Computed values

1. YCa₅Se₆ (C2/m): r2SCAN+rVV10 minimum yttrium–selenium bond distance d_min 2.89 angstrom, minimum calcium–selenium bond distance d_min 2.93 angstrom
2. Ir₄ScY₃ (P4/mmm): DFT-r2SCAN minimum scandium–iridium bond distance d_min 2.81 angstrom, minimum yttrium–iridium bond distance d_min 2.94 angstrom